First-principles data

RuNiLaNaO$_{6}$ [P2$_{1}$, monoclinic], element: Na by r²SCAN+U => average voltage for complete sodium deintercalation 3.71 V